Calculated properties

We ran DFT-r2SCAN on Ho3GaO6(010) (Cmc2_1) (outermost layer 2 O, subsurface O, from the bulk band edges) (remark: 4f levels left out) and found that its surface ionization potential is 7.10 eV.
We ran DFT-HSE06 on Ti3SnO8(011) (Immm) (outermost layer 2 O, subsurface TiSn, from the bulk band edges) and found that its surface ionization potential is 8.71 eV.
When zinc cyanamide(01-12) (R-3m) is calculated with DFT-r2SCAN, the surface ionization potential is 5.27 eV.
When the (101) surface of LaPS (Pnma) (ending in La over LaS, from the bulk band edges) is calculated with DFT-HSE06, the surface ionization potential is 3.82 eV.
We ran DFT-r2SCAN on the (11-1) surface of Cs2SiSe4 (C2/m) and found that its surface ionization potential is 4.44 eV.
When a two-dimensional (2D) nanosheet of VMoNbS6 (Cm) (thickness 1 layer) is calculated with r²SCAN-L, the surface ionization potential is 5.88 eV.
When the (100) surface of Sr2SnS4 (Ama2) (ending in half a plane of Sr over S, from the bulk band edges) is calculated with r²SCAN+rVV10, the surface ionization potential is 5.26 eV.
We ran DFT-HSE06 on spinel zinc indate(110) (Fd-3m) (outermost layer a half layer of InO2, subsurface ZnInO2, from the bulk band edges) and found that its surface ionization potential is 7.75 eV.
When a two-dimensional (2D) nanosheet of InSbTe3 (Pnma) (3L) is calculated with BEEF-vdW, the surface ionization potential is 5.15 eV.
When SrAlB3O7(221) (Cmme) (outermost layer a half layer of O, subsurface a half layer of O and BO, from the bulk band edges) is calculated with DFT-r2SCAN, the surface ionization potential is 7.75 eV.
We ran DFT-r2SCAN on hafnia(100) (C2/m) and found that its surface ionization potential is 8.00 eV.
We ran r²SCAN+rVV10 on Hg4SeS3(110) (Pmn2_1) and found that its surface ionization potential is 5.66 eV.
We ran N12 on the (11-20) surface of KTe (P63/mmc) (11.1 Å film) and found that its surface ionization potential is 3.32 eV.
When the (110) surface of Zn6SnO8 (Fm-3m) is calculated with DFT-r2SCAN, the surface ionization potential is 5.87 eV.
When C-type gadolinia(110) (outermost layer GdO2, subsurface O, from the bulk band edges) is calculated with DFT-HSE06, the surface ionization potential is 5.72 eV.
When the (110) surface of MgSiO3 post-perovskite (Cmcm) (10.3 Å film) is calculated with TASK, the surface ionization potential is 6.08 eV.
We ran DFT-r2SCAN on the (101) surface of Na2Mg2NiH6 (Pnma) (ending in Na over NaH2, from the bulk band edges) and found that its surface ionization potential is 2.90 eV.
When Ba4HfO6(01-12) (R-3c) (outermost layer a half layer of Ba, subsurface O, from the bulk band edges) is calculated with DFT-HSE06, the surface ionization potential is 2.63 eV.
When a sheet of BSe (two layers, turned 180°, Se over Se) is calculated with N12-SX, the ionization potential is 5.96 eV.
When KCuNpS3(010) (Cmcm) (outermost layer K, subsurface 2 S, from the bulk band edges) is calculated with DFT-r2SCAN, the surface ionization potential is 2.99 eV.
We ran HISS on Pb4CdS3Se2(11-20) (R3m) (8.3 Å slab) and found that its surface ionization potential is 5.46 eV.
When Mg2ZrO4(010) (C2/m) (5.0 Å slab) is calculated with DFT-PBEsol, the surface ionization potential is 3.83 eV.
We ran DFT-r2SCAN on BaPr2ZnO5(101) (I4/mcm) (outermost layer a half layer of O, subsurface Pr, from the bulk band edges) (remark: 4f levels left out) and found that its surface ionization potential is 5.42 eV.
We ran DFT-r2SCAN on YSc3(BO3)4(10-11) (R32) (outermost layer O, subsurface O and B, from the bulk band edges) and found that its surface ionization potential is 7.38 eV.